Task: estimate the r²SCAN result for the (10-10) surface of Cr6C2N (P-31m) (ending in Cr2C over Cr2C).
Answer: WF 4.2 eV